Computed values

formula & symmetry & case & theory & result \\
\hline
Eu4Os6O19 & I23 & 151Eu Mössbauer spectrum & r2SCAN meta-GGA & isomer shift against EuF3 (Eu) -6.1 mm/s \\
LaEuPt2Ge4 & Amm2 & 151Eu Mössbauer spectrum & r2SCAN meta-GGA & isomer shift against EuF3 (Eu) -9.9 mm/s; quadrupole coupling (Eu) 5.49 mm/s; field gradient Vzz (Eu) 4.37 ×10²¹ V/m²; field gradient's asymmetry (Eu) 0.35 \\